Simulation summary

## Gd2Pt3InGa4 (space group Cmc21)
r²SCAN results
C11: 194 GPa
C12: 96.8 GPa
C13: 97.0 GPa
C22: 178 GPa
C23: 78.0 GPa
C33: 156 GPa

## Pd3AuBi6Sb2 (space group R-3)
r2SCAN+rVV10 results
C15: 0.1 GPa

## Co3PdSb8 (space group P2/m)
r²SCAN results
C46: -4.3 GPa

## Sn2TaSe6 (space group C2/m)
r2SCAN+rVV10 results
C46: 14.8 GPa

## Y2InSe (space group Cmcm)
r2SCAN+rVV10 results
C11: 94.8 GPa
C12: 37.3 GPa
C13: 70.8 GPa
C22: 186 GPa
C23: 27.8 GPa
C33: 112 GPa

## Ti2NiPd (space group Pm)
r²SCAN results
C46: -13.0 GPa

## (C6H4O2)(C6I2F4) (space group P-1)
r2SCAN+rVV10 results
C45: -2.1 GPa
C46: 3.1 GPa
C56: -2.7 GPa

## Bi4Ta2O11 (space group P-1)
r²SCAN results
C44: 30.9 GPa
C55: 36.1 GPa
C66: 68.1 GPa
C14: -4.7 GPa
C15: -13.2 GPa
C16: 0.3 GPa

## Sc3CoCu (space group Fmmm)
r²SCAN results
C44: 20.8 GPa
C55: 19.8 GPa
C66: 9.9 GPa

## Sc3RhPtGa3Ge (space group P-6)
r²SCAN results
C11: 190 GPa
C12: 76.0 GPa
C13: 103 GPa
C33: 152 GPa
C44: 74.1 GPa

## C12H15N3O (space group P-1)
r2SCAN+rVV10 results
C44: 9.3 GPa
C55: 5.0 GPa
C66: 6.2 GPa
C14: -0.7 GPa
C15: -1.1 GPa
C16: 0.5 GPa

## Lu(OH)2Br (space group P21/m)
r2SCAN+rVV10 results
C46: 4.4 GPa